Computed values

At the MS2 level, Zr$_{3}$TiO$_{8}$ [I-42m, No. 121] (remark: doubtful: it includes the strain energy of another functional's geometry) shows an enthalpy of mixing ΔH$_{mix}$ from the P42/nmc end members ZrO$_{2}$ and TiO$_{2}$ of -21.54 meV/atom.
According to DFT-PBE, ZrTi$_{3}$O$_{8}$ [I-42m, No. 121] (remark: doubtful: the cell and its end members may not have kept one structure) has an enthalpy of mixing ΔH$_{mix}$ from the P42/nmc end members ZrO$_{2}$ and TiO$_{2}$ of -6.842 meV/atom.